Calculated properties

SO3 (sulphur trioxide) [No. 14], evaluated at temperature T = 300 K / r2SCAN+rVV10 / isochoric heat capacity 2.02 MJ/(m³ K)
YBO2Se [No. 36], evaluated at temperature T = 300 K / DFT-r2SCAN / isochoric heat capacity 1.50 MJ/(m³ K)
BaAu2(SO4)4 [No. 12], evaluated at temperature T = 300 K / DFT-r2SCAN / isochoric heat capacity 1.63 MJ/(m³ K)
ordered Hg0.5Cd0.5O [No. 166], evaluated at temperature T = 300 K / DFT-r2SCAN / isochoric heat capacity 2.15 MJ/(m³ K) / cubic forces at classical thermal displacements percent of harmonic 20
Sr2(SO3)(SO4) [No. 8], evaluated at temperature T = 300 K / DFT-r2SCAN / isochoric heat capacity 1.93 MJ/(m³ K)